DFT results

At the HSE06 level, the Sr-Ti pair (Sr_Hf–Ti_Hf) in polar orthorhombic hafnium dioxide [Pca2₁] (remark: the host may rearrange around Sr_Hf–Ti_Hf(0)) shows a binding energy of the complex (positive if bound) for (Sr_Hf–Ti_Hf)⁰ formed from Sr_Hf⁰ + Ti_Hf⁰ of 0.73 eV.

At the HSE06 level, the Ga-Hf pair (Ga_Al–Hf_Al) in θ-aluminium oxide shows a binding energy of the complex (positive if bound) for Fermi energy at the valence band edge of -0.02 eV, a binding energy of the complex (positive if bound) for Fermi energy at mid-gap of -0.02 eV, a binding energy of the complex (positive if bound) for Fermi energy at the conduction band edge of 0.73 eV and a binding energy of the complex (positive if bound) for neutral pair from neutral constituents of 0.06 eV.